DFT results

cubic Ga3RuY (Pm-3m) | r2SCAN meta-GGA | ρ_calc: 7.63 g/cm3 | E_compound − E_competing phases: 12 meV/atom | cohesive energy E_c: 4.42 eV per atom | DOS(E_F): 0.33 per eV per atom
wurtzite InAs (P63mc) | DFT (PBEsol) | ρ_calc: 5.578 g/cm3 | mean NN distance: 2.635 Å | a: 4.298 Å | c-axis length: 7.062 Å | mean bond length between the As site and its 4 nearest neighbours: 2.637 Å [measured: a = 4.274 Å (wurtzite); InAs (zincblende, F-43m): density 5.667 g/cm³]
tetragonal In2NaKTe4 (I-4) | r²SCAN+rVV10 | ρ_calc: 4.45 g/cm3 | E_compound − E_competing phases: 60 meV/atom | cohesive energy E_c: 2.92 eV per atom
ReTcO5Cl (P4/nmm) | r²SCAN+rVV10 | ρ_calc: 5.43 g/cm3 | E_compound − E_competing phases: 69 meV/atom | cohesive energy E_c: 5.29 eV per atom | DOS(E_F): 0.23 per eV per atom